Q: What does r2SCAN give for UO3 (Pm-3m)?
A: The calculated density is 6.69 g cm⁻³, the decomposition energy (negative if stable) is -71 meV atom⁻¹ and the E_coh is 6.72 eV atom⁻¹.
Experimentally, it has a density of 6.7 g/cm³ (δ, cubic).